Computed values

- KAg2IrBr8 (P-1, No. 2): r2SCAN+rVV10 Vzz at the K nucleus -1.44 ×10²¹ V/m², ηQ(K) 0.90, unsigned quadrupole coupling constant (QCC) of K 2.10 MHz, highest-frequency K NQR line 1.19 MHz, ηQ(Ag) 0.93
- LiNdGe2 (Pnma, No. 62): r2SCAN Vzz at the Li nucleus -0.03 ×10²¹ V/m²
- La2BiF11 (Ibam): r2SCAN Vzz at the La nucleus 27.5 ×10²¹ V/m², ηQ(La) 0.88, unsigned quadrupole coupling constant (QCC) of La 137 MHz, highest-frequency La NQR line 27.0 MHz, Vzz at the Bi nucleus 14.0 ×10²¹ V/m², ηQ(Bi) 0.11
- Li2PdTeO6 (R3, No. 146): r2SCAN Vzz at the Te nucleus 5.05 ×10²¹ V/m², ηQ(Te) 0.00
- CsAlThS4 (P21/m, No. 11): r2SCAN+rVV10 Vzz at the Cs nucleus 5.95 ×10²¹ V/m², ηQ(Cs) 0.40, unsigned quadrupole coupling constant (QCC) of Cs 0.493 MHz, highest-frequency Cs NQR line 0.104 MHz, Vzz at the Al nucleus -1.34 ×10²¹ V/m², ηQ(Al) 0.48
- PdPt8Al2 (C2/m, No. 12): r2SCAN Vzz at the Pd nucleus -1.49 ×10²¹ V/m², unsigned quadrupole coupling constant (QCC) of Pd 23.8 MHz, highest-frequency Pd NQR line 6.67 MHz, Vzz at the Al nucleus -1.32 ×10²¹ V/m², ηQ(Al) 0.54
- CuScSn2Se5 (Cmc21, No. 36): r2SCAN+rVV10 Vzz at the Cu nucleus -2.05 ×10²¹ V/m², ηQ(Cu) 0.58, unsigned quadrupole coupling constant (QCC) of Cu 10.9 MHz, highest-frequency Cu NQR line 5.74 MHz, Vzz at the Sc nucleus 0.26 ×10²¹ V/m², ηQ(Sc) 0.58
- K7PbBi2B15O30 (R32, No. 155): r2SCAN Vzz at the Pb nucleus -19.9 ×10²¹ V/m², ηQ(Pb) 0.00, Vzz at the Bi nucleus -3.73 ×10²¹ V/m², ηQ(Bi) 0.00, unsigned quadrupole coupling constant (QCC) of Bi 38.1 MHz, highest-frequency Bi NQR line 6.35 MHz